Computed values

We ran DFT-HSE06 on the Li_Zn–Ag_Zn complex in zincite (ZnO) and found that its (-1/0) level relative to the valence band maximum is 0.67 eV, its (-1/0) level's depth below the conduction band minimum is 1.86 eV, its (-2/-1) level relative to the valence band maximum is 1.75 eV and its (-2/-1) level's depth below the conduction band minimum is 0.78 eV.
We ran DFT-r2SCAN on MgYNO (space group Pca21) and found that its theoretical density is 4.597 g/cm^3, its average nearest-neighbor distance is 2.092 Å, its a-axis length is 4.915 Å, its b-axis lattice constant is 8.699 Å, its unit-cell parameter c is 4.840 Å and its avg. NN distance at the Y site (5 neighbors) is 2.388 Å.
When KZnNpO₅ (space group C2/c) is calculated with DFT-r2SCAN, the magnitude of the Zn quadrupole coupling constant is 5.10 MHz, the position of the highest-frequency peak in the zinc NQR spectrum is 1.47 MHz, the principal component of the electric field gradient at the neptunium site is -31.6 ×10²¹ V/m² and the η of the EFG at Np is 0.16.
When ScZrBi (space group P4/nmm) is calculated with DFT (LDA) (remark: doubtful: it includes the strain energy of another functional's geometry), the ΔEf is -0.56 eV/atom.
When Re3Fe2 (space group P4132) is calculated with DFT-r2SCAN, the μ_0M_s is 0.67 T and the spin polarization at EF is -16 %.
When GdYPBr₂ (space group P3m1) is calculated with r2SCAN+rVV10, the net magnetization is 0.00 μB/atom.
We ran r2SCAN + SOC on holes in Ba2BiNbO6 (space group R-3) and found that its Seebeck coefficient (1e+18 cm⁻³ doping, 300 K) is 492 uV/K, its Seebeck coefficient (1e+19 cm⁻³ doping, 300 K) is 300 uV/K, its Seebeck coefficient (1e+20 cm⁻³ doping, 300 K) is 131 uV/K and its Seebeck coefficient (1e+21 cm⁻³ doping, 300 K) is 43 uV/K.
We ran SevenNet-l3i5+D3(BJ) (machine-learned potential) on NaInSnO₄ (space group I-4) (remark: without LO-TO splitting) and found that its highest-frequency Γ mode without LO–TO splitting is 694 cm-1.
When ScCd3AlO6 (space group R3m) is calculated with DFT-PBEsol, the theoretical density is 5.745 g/cm^3, the average nearest-neighbor distance is 2.055 Å, the a-axis length is 3.354 Å, the unit-cell parameter c is 44.95 Å and the avg. NN distance at the Cd site (4 neighbors) is 2.155 Å.
We ran DFT-HSE06 on BaCuSnAs₂ (space group C2/m) and found that its computed band gap Eg is 0.00 eV.
We ran DFT-r2SCAN on Y₂SiSe (space group P4/mmm) (remark: without LO-TO splitting) and found that its highest-frequency Γ mode without LO–TO splitting is 278 cm-1.
When C12H6N2O2S2 (space group P21/c) is calculated with r2SCAN+rVV10, the band gap pressure coefficient is -71.4 meV/GPa, the computed slope of Eg versus the natural logarithm of volume is 1.08 eV, the computed volume deformation potential of the minimum direct band gap is 1.07 eV and the B is 15.1 GPa.